SbTe$_{5}$ (C2) | r2SCAN+D4 | unit-cell volume (Z = 4) 842.2 Å³